Calculated properties

When PbTb5Te4 (space group No. 87) is calculated with r²SCAN+rVV10, the volume of the unit cell (Z = 2) is 589.8 Å³ and the volume per atom is 29.49 Å³. When rock-salt MgSe is calculated with r²SCAN, the volume of the unit cell is 163.4 Å³ and the number of formula units Z is 4. We ran PBEsol on Ni2AgCuIn2 (space group Amm2) and found that its volume of the unit cell is 203.7 Å³, its number of atoms in the cell is 12 and its volume per atom is 16.98 Å³. We ran PET-OMat-S (machine-learned potential) on CaLaCoNi (space group No. 38) and found that its volume of the unit cell is 178.4 Å³ and its number of atoms in the cell is 8. We ran r²SCAN+SOC on Ag3CuAl2 (space group P3m1) and found that its volume of the unit cell (Z = 1) is 95.23 Å³. When Hf2Ni2InSb (space group No. 122) is calculated with r²SCAN, the volume of the unit cell is 448.3 Å³ and the number of formula units Z is 4. When AgCoO2 (space group No. 123) is calculated with PBE (remark: not the ground state), the volume of the unit cell is 46.02 Å³ and the number of formula units Z is 1. When IrCoAl2 (space group No. 123) is calculated with PBEsol, the volume of the unit cell is 49.44 Å³, the number of atoms in the cell is 4 and the volume per atom is 12.36 Å³. We ran PBE on SrAgAl2Si (space group No. 107) and found that its volume of the unit cell (10 atoms) is 209.1 Å³. When RbSi3VO9 (space group P-6c2) is calculated with PBE+U, the volume of the unit cell is 390.0 Å³ and the number of atoms in the cell is 28. We ran HSE06 on KLuO2 (space group R-3m) and found that its volume of the unit cell (hexagonal axes, 12 atoms) is 184.5 Å³. We ran HSE06 on Cu2Se (space group No. 96) and found that its volume of the unit cell (12 atoms) is 204.1 Å³ and its volume per atom is 17.01 Å³. When Nb4VMo3 (space group No. 47) is calculated with r²SCAN, the volume of the unit cell (Z = 1) is 132.4 Å³. When ScTiSO6 (space group P312) is calculated with PBE, the volume of the unit cell is 94.44 Å³ and the number of atoms in the cell is 9. We ran rev-vdW-DF2 on LuRuZn2 (space group I4/mmm) and found that its volume of the unit cell is 129.1 Å³ and its number of formula units Z is 2. When TaAl2 (space group No. 65) is calculated with PBEsol, the volume of the unit cell is 189.8 Å³, the number of formula units Z is 4 and the volume per atom is 15.81 Å³. When perovskite SrFeO3 is calculated with r²SCAN, the volume of the unit cell is 56.15 Å³ and the number of formula units Z is 1. When TiW2VC2 (space group No. 6) is calculated with PET-MAD-S 1.6 (machine-learned potential), the volume of the unit cell is 72.33 Å³, the number of atoms in the cell is 6 and the volume per atom is 12.06 Å³. We ran r²SCAN+rVV10 on GeIn4STe6 (space group No. 164) and found that its volume of the unit cell is 353.7 Å³, its number of formula units Z is 1 and its volume per atom is 29.48 Å³. When AgCd2GaTe4 (space group No. 121) is calculated with AM05, the volume of the unit cell is 517.7 Å³ and the number of formula units Z is 2. We ran PET-OMat-S (machine-learned potential) on Co2PdFe2 (space group C2/m) and found that its volume of the unit cell is 123.1 Å³ and its number of atoms in the cell is 10. When RuRh (space group No. 51) is calculated with BEEF-vdW, the volume of the unit cell (Z = 2) is 56.28 Å³. We ran HSE06 on Cu2GeS2Te (space group No. 44) and found that its volume of the unit cell is 255.0 Å³ and its number of atoms in the cell is 12. We ran PBE on Tl3NSe2S (space group No. 8) and found that its volume of the unit cell (Z = 2) is 384.2 Å³.